Within HSE06, A15 Ta3Si (Pm-3n) is found to have a unit-cell volume of 132.9 Å³ and a number of atoms in the cell of 8.
As3 Ba2 Ca2 F5 Zn3 (P4/nmm) was studied in r2SCAN, where its volume of the conventional unit cell equals 561.0 Å³ and its number of atoms in the cell equals 30.
Fe2TeO6 (P42/mnm) was studied in PBE (remark: not the ground state), where its cell volume V (18 atoms) equals 195.9 Å³.
Rh5 Ta1 (Cmmm) was studied in MACE-MPA-0 (machine-learned potential), where its volume of the unit cell equals 175.8 Å³ and its number of formula units Z equals 2.
Within PBE, rock salt CsF (Fm-3m) is found to have a cell volume V of 229.1 Å³, a number of atoms in the cell of 8 and a volume per atom of 28.64 Å³.
Ac1 O6 Ra2 Ru1 (R-3) was studied in r2SCAN, where its cell volume (hexagonal axes, 30 atoms) equals 504.6 Å³ and its volume per atom equals 16.82 Å³.
Within HSEsol+SOC, Al3 Pt1 Ta2 (R-3m) is found to have a unit cell volume (hexagonal axes, 18 atoms) of 272.3 Å³.
Al4 S2 Se1 Te1 (P3m1) was studied in PET-OMAD-S+D3(BJ) (machine-learned potential), where its conventional cell volume equals 184.1 Å³ and its number of formula units Z equals 1.
Within r2SCAN, Al1 Nb1 O4 (P-4m2) is found to have a cell volume (6 atoms) of 58.91 Å³.
Within PBEsol, CdCu3O4 (Pm-3n) is found to have a unit-cell volume of 169.0 Å³, a number of formula units Z of 2 and a volume per atom of 10.56 Å³.
Mg4 S1 Se1 Te2 (Aem2) was studied in r2SCAN, where its unit-cell volume equals 916.1 Å³ and its number of formula units Z equals 4.
Bi2 Br1 I1 Se2 (Pm) was studied in LDA, where its volume of the unit cell (6 atoms) equals 188.3 Å³.
Co9 Fe4 (R-3m) was studied in PBE, where its volume of the conventional unit cell (hexagonal axes) equals 450.8 Å³, its number of atoms in the cell equals 39 and its volume per atom equals 11.56 Å³.
MgHfZrIn3 (I4/mmm) was studied in r2SCAN, where its unit-cell volume (Z = 4) equals 525.2 Å³.
Hg2 Se3 Zn1 (Cm) was studied in r2SCAN, where its unit cell volume equals 325.6 Å³ and its number of atoms in the cell equals 12.
Within r2SCAN+SOC, Nb2AlC (R-3m) is found to have a cell volume (hexagonal axes, Z = 3) of 177.8 Å³ and a volume per atom of 14.82 Å³.
Within r2SCAN, MgCdGe2P4 (I-4) is found to have a unit cell volume (16 atoms) of 355.4 Å³.
CsBr2 (C2/m) was studied in HSE06, where its conventional cell volume (12 atoms) equals 582.5 Å³.
Mo1 V2 W1 (Fm-3m) was studied in optB86b-vdW, where its cell volume equals 228.7 Å³ and its number of formula units Z equals 4.
Within r2SCAN, Sn1 Te4 Zn2 (I-42m) is found to have a volume of the conventional unit cell (14 atoms) of 454.3 Å³.
TaNiSi3 (Cmmm) was studied in PET-OMat-S (machine-learned potential), where its cell volume V (Z = 4) equals 287.0 Å³.
Ag2 Hg1 Sn1 Te4 (Pmn21) was studied in r2SCAN+rVV10, where its unit-cell volume equals 532.5 Å³ and its number of atoms in the cell equals 16.
Al2 Ni1 Pt2 Ti1 (Pm) was studied in PBEsol, where its cell volume V (6 atoms) equals 83.82 Å³.
Within r2SCAN, Hf3NiPd2Ga3 (P-6) is found to have a unit cell volume of 295.4 Å³, a number of formula units Z of 2 and a volume per atom of 16.41 Å³.
B2 Er5 F9 O6 (C2/c) was studied in r2SCAN, where its volume of the unit cell (88 atoms) equals 971.5 Å³.
Within r2SCAN, Hf2 Ir1 Mn1 (Amm2) is found to have a cell volume V of 143.2 Å³ and a number of atoms in the cell of 8.
famatinite-type Cu3SbSe4 was studied in HSE06+D3, where its volume of the conventional unit cell equals 348.0 Å³, its number of atoms in the cell equals 16 and its volume per atom equals 21.75 Å³.
Bi2 Hf31 O88 Ti11 (P1) was studied in r2SCAN, where its cell volume equals 1456 Å³ and its number of formula units Z equals 1.
Au6 Sc1 Y5 (Immm) was studied in r2SCAN, where its volume of the conventional unit cell equals 537.6 Å³ and its number of atoms in the cell equals 24.
Cd5 S1 Se4 (I-4m2) was studied in r2SCAN, where its volume of the conventional unit cell equals 562.4 Å³, its number of atoms in the cell equals 20 and its volume per atom equals 28.12 Å³.
Mg1 Mo1 O6 Pt1 (P6322) was studied in r2SCAN, where its volume of the conventional unit cell (Z = 2) equals 207.2 Å³ and its volume per atom equals 11.51 Å³.
In3AlGaAs5 (Cm) was studied in PBEsol, where its unit cell volume equals 517.0 Å³ and its number of atoms in the cell equals 20.